| Crystal | Symmetry | Case | Functional | Result |
|---|---|---|---|---|
| MgSO4 | Cmcm | at 600 K | r2SCAN meta-GGA | intragrain lattice thermal conductivity along a for a grain size of 100 nm 5.3 W/m·K; lattice thermal conductivity along the b axis within a single 100 nm grain 3.2 W/m·K; intragranular κ_lat along the c axis (grain size 100 nm) 3.2 W/m·K |
| Ba4 O12 Re1 Sc1 W1 | R3m | - | r²SCAN with spin–orbit coupling | spin-orbit-induced spin splitting in the valence band 0.00 meV; SOC-induced conduction-band spin splitting 19 meV; conduction-band spin-splitting coefficient α 0.09 eV Å |